Al0.0625Ga0.9375As0.1875Sb0.8125/gallium antimonide heterojunction, pseudomorphic on GaSb(001) | HSE06+SOC | electron barrier from the first layer into the second: 0.203 eV | hole barrier from the first layer into the second: -0.068 eV | theoretical first layer's gap: 0.454 eV | theoretical second layer's gap: 0.589 eV
defect pyrochlore CsFe2F6 in Pnma | r²SCAN+U | shear modulus: 26.1 GPa | Young's modulus: 64.6 GPa | Poisson ratio: 0.24 | density: 4.24 g/cm³ | hydrostatic bulk modulus: 39.4 GPa | universal anisotropy index: 0.34